r2SCAN gives HfNbAg2Ge4 (P4mm) a unit cell volume (Z = 1) of 138.2 Å³ and a volume per atom of 17.27 Å³.
r2SCAN predicts that MoMnGaC (P63mc) has a unit cell volume of 98.32 Å³ and a number of atoms in the cell of 8.
PET-MAD-S 1.6 (machine-learned potential) predicts that Sc₃SbIn₂F₁₄ (Imm2) has a unit cell volume (40 atoms) of 604.5 Å³ and a volume per atom of 15.11 Å³.
PBE gives VSiC₂ (P6₃mc) a unit cell volume of 88.63 Å³ and a number of formula units Z of 2.
PET-OMat-S (machine-learned potential) predicts that hafnium mononitride (P6₃/mmc) has a unit cell volume of 48.57 Å³ and a number of formula units Z of 2.
PBE predicts that Lu₁₂Ni₂Sn₃ (I4/mmm) has a unit cell volume (Z = 2) of 868.7 Å³ and a volume per atom of 25.55 Å³.
optB86b-vdW predicts that Si₂Se (Cmcm) has a unit cell volume of 274.8 Å³, a number of formula units Z of 4 and a volume per atom of 22.90 Å³.
MACE-MPA-0 (machine-learned potential) gives TaSiC₂ (P3m1) a unit cell volume (Z = 1) of 50.28 Å³.
r2SCAN predicts that ScNi₂Sn₃ (I4/mmm) has a unit cell volume of 477.4 Å³, a number of formula units Z of 4 and a volume per atom of 19.89 Å³.
r2SCAN+rVV10 gives Y₅Bi₄Se (R-3m) a unit cell volume (hexagonal axes, Z = 3) of 887.4 Å³ and a volume per atom of 29.58 Å³.
r2SCAN predicts that rock-salt lanthanum antimonide has a unit cell volume (8 atoms) of 282.7 Å³.
PBEsol gives GdAgSi (P-62m) a unit cell volume (Z = 3) of 176.9 Å³.
PBE gives Sr2CaN6 (C2/m) a unit cell volume (18 atoms) of 263.5 Å³ and a volume per atom of 14.64 Å³.
PET-OMat-S+D3(BJ) (machine-learned potential) predicts that monoclinic Ga2S3 (Cc) has a unit cell volume (20 atoms) of 426.6 Å³ and a volume per atom of 21.33 Å³.
MACE-MPA-0 (machine-learned potential) gives La₄Bi₃Te (P2/c) a unit cell volume (16 atoms) of 584.0 Å³.
PBEsol predicts that rock-salt indium(III) nitride (remark: doubtful) has a unit cell volume of 99.96 Å³ and a number of atoms in the cell of 8.
LDA predicts that MgTi2O4 (Fd-3m) has a unit cell volume of 585.6 Å³, a number of formula units Z of 8 and a volume per atom of 10.46 Å³.
r2SCAN+rVV10 gives orthorhombic ZnGeN2 (Pna21) a unit cell volume (16 atoms) of 181.0 Å³.
MACE-MPA-0 (machine-learned potential) gives columbite-type calcium metaniobate a unit cell volume (Z = 4) of 473.8 Å³.
r2SCAN predicts that La4Ti3O12 (R-3) has a unit cell volume (hexagonal axes, Z = 3) of 702.8 Å³.
optPBE-vdW predicts that TaS2 (Cm) has a unit cell volume (6 atoms) of 122.1 Å³.
r2SCAN predicts that Ti₄AgAl₃ (Pmmm) has a unit cell volume of 129.9 Å³ and a number of formula units Z of 1.
r2SCAN predicts that BeBH₄ (C2/m) has a unit cell volume of 234.0 Å³ and a number of atoms in the cell of 24.
r2SCAN+rVV10 predicts that Hf₂PdTe₃Se₃ (R3) has a unit cell volume (hexagonal axes, 27 atoms) of 728.7 Å³ and a volume per atom of 26.99 Å³.
PBEsol gives Co₃Si₂ (C2/m) a unit cell volume of 112.4 Å³ and a number of formula units Z of 2.
r2SCAN predicts that BaCu₈P₄ (I4/m) has a unit cell volume of 394.7 Å³, a number of formula units Z of 2 and a volume per atom of 15.18 Å³.
HSE06 predicts that TiAuIn (Cmcm) has a unit cell volume (Z = 4) of 220.9 Å³ and a volume per atom of 18.41 Å³.
PBEsol gives VWNi8 (Pmmm) a unit cell volume (Z = 1) of 111.1 Å³ and a volume per atom of 11.11 Å³.
r2SCAN+rVV10 predicts that Zr₂SbS (R3m) has a unit cell volume (hexagonal axes) of 249.1 Å³, a number of atoms in the cell of 12 and a volume per atom of 20.76 Å³.
r2SCAN gives ScPd₅Ag₂ (I4/mmm) a unit cell volume (16 atoms) of 254.2 Å³.
PBEsol gives Nb₆WC₂N₅ (P3m1) a unit cell volume of 150.0 Å³, a number of formula units Z of 1 and a volume per atom of 10.72 Å³.
r2SCAN+rVV10 predicts that Tl₂Cu₂SiS₄ (Ibam) has a unit cell volume (Z = 4) of 744.1 Å³.